DFT results

According to Boltzmann equation in r²SCAN+U, AlLi2Ni3O6 (space group C2) (remark: without scattering by spins) has a ratio of the best direction's lattice thermal conductivity to the worst's at 300 K by the Boltzmann equation in r2SCAN+U of 1.21, a lattice thermal conductivity in its worst direction at 300 K by the Boltzmann equation in r2SCAN+U of 9.28 W/(m K) and a mean lattice thermal conductivity at 300 K by the Boltzmann equation in r2SCAN+U of 10.55 W/(m K).
At the Boltzmann equation in r²SCAN+U level, MnO6Zr2 (space group C2/m) (remark: without scattering by spins) shows a ratio of the best direction's lattice thermal conductivity to the worst's at 300 K by the Boltzmann equation in r2SCAN+U of 1.45, a lattice thermal conductivity in its worst direction at 300 K by the Boltzmann equation in r2SCAN+U of 11.59 W/(m K) and a mean lattice thermal conductivity in r2SCAN+U at 300 K of 14.8 W/(m K).